formula  symmetry  theory  result
Ba2YMn3O7  No. 47  r2SCAN+U  enthalpy of formation -2.69 eV atom⁻¹
scheelite-type HfGeO4(001) on top of cubic CaO(100)  -  r2SCAN+rVV10  work of interfacial separation 0.972 J/m^2; shortest nearest-neighbour distance across the interface 2.38 Å; potential step due to the interface dipole 0.703 eV
ilmenite-type zinc metatitanate  -  r2SCAN+U+rVV10  shear modulus of elasticity 65 GPa; Young's modulus 177 GPa
InSb3(PO4)6  No. 7  HSE06 hybrid DFT  calculated minimum direct band gap 4.91 eV; calculated energy gap including spin-orbit interaction 4.91 eV; calculated direct band gap with SOC 4.91 eV
Bi2Se2IBr  No. 6  DFT-LDA  average volume per atom 31.4 Å^3/atom
Y3Cu4As4O2  No. 139  r2SCAN meta-GGA  shear modulus of elasticity 39.3 GPa; Young's modulus 104 GPa; Poisson's ratio (μ) 0.32; ρ 6.58 g/cm³; hydrostatic bulk modulus 93.0 GPa; universal elastic anisotropy index 0.28
RbPdCr2O8  No. 147  r2SCAN shifted to the HSE06 gap  calculated energy difference ΔE (absorption onset minus band gap) 0.08 eV; direct optical absorption onset E_onset at 10 μm⁻¹ 2.09 eV
Sc4Ge2C  No. 139  DFT (PBEsol)  shear modulus of elasticity 64 GPa; Young's modulus 157 GPa